Calculated properties

Calculations on Ba3Mn2O5(OH)2 (C2) with r²SCAN+rVV10 yield a volume of the conventional unit cell of 361.5 Å³ and a number of atoms in the cell of 28.